When YAg5 in F-43m is calculated with BLYP, the unit cell volume (24 atoms) is 509.2 Å³ and the volume per atom is 21.22 Å³.

We ran r²SCAN on InGa2 in C2/m and found that its volume of the unit cell is 124.3 Å³ and its number of formula units Z is 2.

When YTiRuO6 in P1 is calculated with r²SCAN, the unit-cell volume is 226.3 Å³, the number of formula units Z is 2 and the volume per atom is 12.57 Å³.

We ran DFT-LDA on B1 sodium fluoride and found that its unit cell volume is 91.28 Å³ and its number of atoms in the cell is 8.

When Sn5Se7 in C2/m, no. 12 is calculated with HSE, the volume of the unit cell is 664.3 Å³, the number of atoms in the cell is 24 and the volume per atom is 27.68 Å³.

When YLaPdCu in F-43m, no. 216 is calculated with r²SCAN, the unit cell volume is 367.0 Å³ and the number of atoms in the cell is 16.

When GaAlSb2 in P-4m2, no. 115 is calculated with mBEEF, the conventional cell volume is 117.4 Å³ and the number of atoms in the cell is 4.

We ran r2SCAN+U on TlCoF6 in I4/m, no. 87 and found that its cell volume V (16 atoms) is 251.7 Å³.

We ran r²SCAN on titanium(III) nitride and found that its cell volume V is 75.84 Å³ and its number of formula units Z is 4.

We ran HSE12s on MgTi3Ir2NiIn2 in Amm2, no. 38 and found that its unit-cell volume (18 atoms) is 289.3 Å³ and its volume per atom is 16.07 Å³.

We ran GGA-PBEsol on K3Ta2AsO9 in P-3m1, no. 164 and found that its unit-cell volume (Z = 1) is 176.8 Å³.

We ran MACE-MPA-0 (machine-learned potential) on Zr4Cu2Au2AlGa3 in Cmm2 and found that its cell volume V is 471.3 Å³, its number of formula units Z is 2 and its volume per atom is 19.64 Å³.